We ran GFN1-xTB (tight binding) on rhombohedral SnGe3 (R3m, rhombohedral) and found that its unit cell volume (hexagonal axes) is 314.2 Å³, its number of formula units Z is 3 and its volume per atom is 26.19 Å³.

We ran r2SCAN on tetragonal BaPdZnAs2 (I-4m2, tetragonal) and found that its unit cell volume (Z = 2) is 223.1 Å³ and its volume per atom is 22.31 Å³.

We ran PBEsol on orthorhombic CuGaSiO4 (Imma, orthorhombic) and found that its unit cell volume is 272.6 Å³ and its number of formula units Z is 4.

We ran LDA on hexagonal Al2SeS (P-6m2, hexagonal) and found that its unit cell volume is 181.5 Å³ and its number of formula units Z is 2.

We ran PBEsol on tetragonal GdFe4Al8 (I4/mmm, tetragonal) and found that its unit cell volume (Z = 2) is 370.4 Å³.

When rhombohedral BiVAs2 (R3m, rhombohedral) is calculated with rev-vdW-DF2, the unit cell volume (hexagonal axes) is 249.9 Å³ and the number of atoms in the cell is 12.

When perovskite YRuO3 is calculated with r2SCAN+rVV10, the unit cell volume (20 atoms) is 226.6 Å³.

We ran r2SCAN on tetragonal NaTaPd6 (P4/mmm, tetragonal) and found that its unit cell volume is 248.6 Å³, its number of atoms in the cell is 16 and its volume per atom is 15.54 Å³.

When tetragonal SrPt2ZnIn (I-4m2, tetragonal) is calculated with r2SCAN, the unit cell volume is 214.2 Å³ and the number of atoms in the cell is 10.

When rhombohedral In4Bi3 (R-3, rhombohedral) is calculated with r2SCAN+rVV10, the unit cell volume (hexagonal axes) is 1242 Å³ and the number of atoms in the cell is 42.

When monoclinic In3AlN2P2 (Cm, monoclinic) is calculated with PET-OMAD-S (machine-learned potential), the unit cell volume is 300.7 Å³ and the number of atoms in the cell is 16.

When hexagonal LiNbMoB6 (P63/mmc, hexagonal) is calculated with r2SCAN, the unit cell volume is 155.5 Å³ and the number of atoms in the cell is 18.

When Mn7Fe2O6 (C2/m) is calculated with HSE06 (remark: doubtful: the run may have ended in a false, metastable or unconverged electronic or spin state), the unit cell volume is 369.8 Å³ and the number of atoms in the cell is 30.

We ran HSE06 on hexagonal YPdIn (P-62m, hexagonal) and found that its unit cell volume (9 atoms) is 196.3 Å³.

We ran EAM (force field) on monoclinic TiAl5 (C2/m, monoclinic) and found that its unit cell volume is 198.7 Å³ and its number of atoms in the cell is 12.

We ran r2SCAN on PdAuGe2 (P-3m1) and found that its unit cell volume is 72.16 Å³ and its number of formula units Z is 1.

We ran PBEsol on Ti4Ni4In2BiSb (I-4) and found that its unit cell volume (24 atoms) is 411.3 Å³.

We ran r2SCAN+rVV10 on GeSi2S6 (I-42d) and found that its unit cell volume (Z = 4) is 800.3 Å³.

When cubic NiPdRh4S8 (F-43m, cubic) is calculated with PET-OMat-S (machine-learned potential), the unit cell volume is 950.9 Å³, the number of formula units Z is 4 and the volume per atom is 16.98 Å³.

We ran r2SCAN+rVV10 on Heusler LaAg2In and found that its unit cell volume is 366.6 Å³, its number of formula units Z is 4 and its volume per atom is 22.91 Å³.

We ran PBEsol on Mn3Zn (I4/mmm) and found that its unit cell volume is 94.50 Å³ and its number of atoms in the cell is 8.

We ran r2SCAN+rVV10 on tetragonal CdPbO2 (P4mm, tetragonal) and found that its unit cell volume (Z = 1) is 68.43 Å³.

We ran r2SCAN+rVV10 on orthorhombic NbCoAl (Pnma, orthorhombic) and found that its unit cell volume is 170.8 Å³ and its number of formula units Z is 4.

We ran HSE06+D3 on Ge2As2S6ClF (P-1) and found that its unit cell volume is 560.9 Å³ and its number of formula units Z is 2.

When hexagonal LaPt3Ga2 (P6/mmm, hexagonal) is calculated with r2SCAN, the unit cell volume (Z = 1) is 109.8 Å³.

When hexagonal W4GaAlC2 (P-6m2, hexagonal) is calculated with PBE, the unit cell volume (8 atoms) is 107.4 Å³.

When monoclinic KEu2Cl7 (P21/c, monoclinic) is calculated with HSE06, the unit cell volume is 1219 Å³ and the number of atoms in the cell is 40.

When tetragonal LiNi4Cu7 (P4mm, tetragonal) is calculated with r2SCAN, the unit cell volume is 133.7 Å³, the number of formula units Z is 1 and the volume per atom is 11.14 Å³.

We ran rev-vdW-DF2 on trigonal SnPt3Se8 (P-3m1, trigonal) and found that its unit cell volume is 263.9 Å³ and its number of atoms in the cell is 12.

We ran rev-vdW-DF2 on monoclinic TaIn2F8 (C2/m, monoclinic) and found that its unit cell volume is 359.1 Å³ and its number of atoms in the cell is 22.

We ran r2SCAN+rVV10 on monoclinic Sn6GeF16 (C2/c, monoclinic) and found that its unit cell volume is 1452 Å³ and its number of formula units Z is 4.

We ran PET-MAD-S 1.6 (machine-learned potential) on orthorhombic Ru3Ti (Immm, orthorhombic) and found that its unit cell volume (8 atoms) is 112.6 Å³.